Simulation summary

Formula  Symmetry  System  Theory  XPS binding energy referenced to EF [eV]  XPS binding energy shift [eV]  Initial-state component of the XPS chemical shift [eV]  Screening correction to the initial-state core-level shift [eV]
orthorhombic V6Si5  Ibam, #72  2p core orbital of vanadium, reference: vanadium, in space group 229  r²SCAN  512.57  0.47  0.45  0.02
tetragonal LaMn2GeP  I4mm, #107  2p core orbital of manganese, reference: ferromagnetic MnP, in space group 62  r²SCAN  638.81  0.11  -0.13  0.25
orthorhombic Ni4SnAs3  Imm2, #44  2p core orbital of nickel, reference: NiAl, in space group 221  r²SCAN  852.76  -0.04  0.09  -0.12
orthorhombic BaPtZn3  Imma, #74  3d core orbital of barium, reference: barium, in space group 229  r²SCAN  780.13  -0.37  -0.59  0.22